When tetragonal TiCu2Al (P4mm) is calculated with r²SCAN, the unit cell volume (4 atoms) is 54.30 Å³.

We ran r²SCAN on hexagonal ScCuGe (P-62m) and found that its unit cell volume is 144.9 Å³ and its number of formula units Z is 3.

We ran SCAN on CrB-type scandium monosilicide (Cmcm) and found that its unit-cell volume (Z = 4) is 144.3 Å³ and its volume per atom is 18.04 Å³.

We ran GGA-PBEsol on trigonal ZrTi3C2Se2 (P3m1) and found that its conventional cell volume is 110.1 Å³, its number of formula units Z is 1 and its volume per atom is 13.77 Å³.